DFT results

Crystal & Space group & Functional & Remark & Result \\
\hline
CsRa2I5 & No. 71 & r²SCAN+rVV10 & - & unit-cell volume 814.2 Å³; number of atoms in the cell 16 \\
Zr3Ni2Si3 & No. 62 & r2SCAN meta-GGA & - & unit-cell volume 530.6 Å³; number of atoms in the cell 32 \\
Be2SiS4 & No. 121 & r2SCAN meta-GGA & - & unit-cell volume 239.3 Å³; number of formula units Z 2; volume per atom 17.09 Å³ \\
MnAu8Ga2 & C2/m & r2SCAN meta-GGA & - & unit-cell volume 377.5 Å³; number of formula units Z 2 \\
MgFeRu3Os2Al2Si7 & No. 2 & r²SCAN+rVV10 & - & unit-cell volume (32 atoms) 437.4 Å³ \\
NaMoN2 & No. 61 & r2SCAN meta-GGA & - & unit-cell volume 951.0 Å³; number of formula units Z 16; volume per atom 14.86 Å³ \\
TaNi3 & No. 11 & r2SCAN meta-GGA & - & unit-cell volume 192.0 Å³; number of atoms in the cell 16 \\
ordered Na0.5Li0.5Te & No. 194 & PET-OMat-S (machine-learned potential) & - & unit-cell volume (8 atoms) 230.6 Å³ \\
HfZr5S6 & P-62m & r2SCAN meta-GGA & - & unit-cell volume (12 atoms) 237.1 Å³ \\
Rb2VSeCl5 & No. 107 & HSE06 hybrid DFT & - & unit-cell volume 520.8 Å³; number of atoms in the cell 18; volume per atom 28.93 Å³ \\
GaAl2B2N5 & No. 44 & DFT-LDA & - & unit-cell volume 168.6 Å³; number of atoms in the cell 20 \\
HfAl4C4 & R-3m & r2SCAN meta-GGA & - & unit-cell volume (hexagonal axes, 27 atoms) 315.9 Å³ \\
Ba2Hf2ZrO8 & No. 12 & r2SCAN meta-GGA & - & unit-cell volume 426.8 Å³; number of formula units Z 2 \\
Cu3AgO2 & No. 166 & optB88-vdW & - & unit-cell volume (hexagonal axes, 18 atoms) 263.0 Å³ \\
Lu2ScO3 & No. 59 & r2SCAN meta-GGA & - & unit-cell volume (12 atoms) 191.4 Å³ \\
TaWSi4 & No. 65 & DFT (PBEsol) & - & unit-cell volume 166.5 Å³; number of formula units Z 2; volume per atom 13.88 Å³ \\
CoNiCu4 & No. 10 & HSE06 hybrid DFT & doubtful & unit-cell volume 72.19 Å³; number of formula units Z 1; volume per atom 12.03 Å³ \\
Li3Cu2S3 & No. 166 & r²SCAN+rVV10 & - & unit-cell volume (hexagonal axes) 358.1 Å³; number of atoms in the cell 24 \\
LuZr2N3 & No. 139 & r²SCAN+SOC & - & unit-cell volume 148.3 Å³; number of formula units Z 2; volume per atom 12.36 Å³ \\
VNi2Si3 & No. 115 & r2SCAN meta-GGA & - & unit-cell volume 79.24 Å³; number of atoms in the cell 6 \\
TaCu & R-3m & PET-MAD-S 1.6 (machine-learned potential) & - & unit-cell volume (hexagonal axes, Z = 3) 91.33 Å³ \\
BaNi4Se6 & C2/m & r2SCAN meta-GGA & - & unit-cell volume 493.0 Å³; number of atoms in the cell 22; volume per atom 22.41 Å³ \\
W5Ta4Co & P4/mmm & DFT (PBEsol) & - & unit-cell volume 158.8 Å³; number of formula units Z 1; volume per atom 15.88 Å³ \\
NaOsAsO6 & C2 & r2SCAN meta-GGA & - & unit-cell volume 446.4 Å³; number of formula units Z 4 \\
Sr2ZnGa3Al4 & No. 115 & r2SCAN meta-GGA & - & unit-cell volume (Z = 1) 209.7 Å³ \\
La16YNi7Ir8O48 & P-1 & r²SCAN+U & - & unit-cell volume (80 atoms) 1011 Å³ \\
MoPd2 & Cmcm & DFT (PBEsol) & - & unit-cell volume (12 atoms) 174.7 Å³; volume per atom 14.56 Å³ \\
Rb4Mg4BiAs3 & No. 107 & HSE06 hybrid DFT & - & unit-cell volume (Z = 2) 738.4 Å³ \\
Y6CrIn2N3 & No. 12 & r2SCAN meta-GGA & - & unit-cell volume (24 atoms) 502.4 Å³; volume per atom 20.93 Å³ \\
ullmannite-type PdSbSe & - & DFT (PBE) & - & unit-cell volume (12 atoms) 264.8 Å³ \\
Tb2Mn12P7 & No. 174 & r2SCAN meta-GGA & - & unit-cell volume 297.4 Å³; number of atoms in the cell 21; volume per atom 14.16 Å³ \\
ordered Ta0.5Nb0.5N & No. 51 & DFT (PBEsol) & - & unit-cell volume 83.48 Å³; number of atoms in the cell 8 \\